Zr<sub>4</sub>N<sub>3</sub> (space group C2/m), (31-1)-oriented surface | r2SCAN meta-GGA | surface energy γ 1.6 J m⁻²
LiVP<sub>2</sub>O<sub>7</sub> (lithium vanadium diphosphate) (space group P2<sub>1</sub>), temp. 300 K | r²SCAN+U | frequency at 50% cumulative lattice thermal conductivity 62 cm-1 | frequency at 90% cumulative lattice thermal conductivity 159 cm-1
Fm-3m Cu(110)/Pnma Sr<sub>3</sub>SiO(100) | r²SCAN+rVV10 (remark: this method failed a lab check: work of separation) | separation work 1.37 J m⁻²
Hf<sub>4</sub>C<sub>2</sub>PS (space group P-6m2) | r2SCAN meta-GGA | N(E<sub>F</sub>) with SOC 0.33 per eV per atom | cohesive energy E<sub>c</sub> including the spin-orbit interaction 7.06 eV atom⁻¹
Rb<sub>3</sub>Be<sub>2</sub>F<sub>8</sub> (space group R-3m) | r2SCAN meta-GGA | Be–F nearest-neighbor distance 1.54 Å | Rb–F nearest-neighbor distance 2.84 Å
CaInVF<sub>6</sub> (space group P312), neutral Ne interstitial, 27 atoms/cell | CAM-B3LYP | calculated gap between the highest occupied and lowest unoccupied levels 6.647 eV | cell spin magnetic moment 6 μB | highest spin moment of any atom 1.632 μB
Ga<sub>3</sub>AlB<sub>3</sub>N<sub>7</sub> (space group R3m), O on the N site (site 7 of 7), with 14.3% oxygen | HSE06 hybrid DFT (remark: doubtful) | calculated widest DOS gap near the Fermi level E<sub>F</sub> 0.655 eV
LiUNbO<sub>6</sub> (space group P2<sub>1</sub>/c) | r²SCAN shifted to the HSE06 gap+SOC | long-wavelength index of refraction 2.04 | ion-clamped dielectric constant 4.15 | refractive index at a wavelength of 589 nm 2.10 | zero-frequency electronic birefringence Δn(0) 0.036 | Δn at 589 nm 0.004 | Abbe number 22